a calculation of effective masses (r2SCAN on HSE06's structure, without spin-orbit coupling) run on strontium monoxide (P63/mmc) finished: holes' distance to the next band at their edge = 0.00 eV
a calculation of effective masses (r2SCAN on HSE06's structure, without spin-orbit coupling) run on GaAl2N3 (Cmc21) finished: holes' distance to the next band at their edge = 0.11 eV